Calculated properties

* NiPrSb$_2$ (space group P4/nmm, No. 129): r2SCAN resistivity times mean free path along worst axis 44.9 ×10⁻¹⁶ Ω m²